Simulation summary

| Compound | Space group | System | Functional | Remark | Result |
|---|---|---|---|---|---|
| Ga₂Se₂Te | I4₁md, #109 | +1.5% biaxial strain in the (001) plane, other dimensions held | GW (G₀W₀@HSE06) | - | calculated VBM–CBM gap 3.21 eV |
| CoNi₃Cu₂Al₆ | P4mm, #99 | - | DFT (r2SCAN) | - | density of electronic states g(E) within roughly 0.4 eV on either side of the Fermi level 0.307 states/eV per atom; near-EF spin polarization 3.25 %; highest spin magnetic moment among all atomic sites 0.745 μ_B |
| YOF(0001)/cubic ZnS(111)A junction | - | - | r2SCAN+rVV10 with HSE06 band edges | - | valence band step from ZnS to YOF -1.90 eV; conduction band step from ZnS to YOF 1.36 eV |
| LaPt₅ on top of AlP(110) | - | - | DFT (r2SCAN) | - | areal energy density of the interface 0.48 J/m2 |
| amorphous Y0.6Be0.4O1.3 on 4H-SiC | - | - | dielectric-dependent PBE0 | a learned potential made the glass | calculated gate dielectric bandgap 6.346 eV |
| β-SiC | - | C vacancy | hybrid DFT (HSE06) | - | magnetic moment (q = +2) 0 μ_B; magnetic moment (q = +1) 1 μ_B; magnetic moment (q = 0) 0 μ_B |
| ScSn₂ | I4₁/amd, #141 | - | DFT (r2SCAN) | - | n(Sc 3d) per atom summed over filled states 2.0; band center ε_3d − EF of occupied Sc states -1.64 eV; n(Sn 5s) per atom summed over filled states 1.5; band center ε_5s − EF of occupied Sn states -7.27 eV; n(Sn 5p) per atom summed over filled states 2.8; band center ε_5p − EF of occupied Sn states -3.02 eV |
| NaLiSe | Pnma | - | DFT (r2SCAN) | - | m*_DOS (electrons) 0.26 m_e; NC (300 K) 3.4e+18 cm^-3; gap to the next-higher conduction band 1.37 eV; mh* 1.2 m_e; hole DOS mass mdh 1.9 m_e; Nv at room temperature 6.4e+19 cm^-3 |